Computed values

- PtHf<sub>5</sub>Sn<sub>6</sub>S<sub>24</sub> in No. 162: rev-vdW-DF2 volume of the unit cell (36 atoms) 812.2 Å³
- TiTa<sub>3</sub>C<sub>3</sub> in No. 160: PET-MAD-S 1.6 (machine-learned potential) volume of the unit cell (hexagonal axes, Z = 3) 252.2 Å³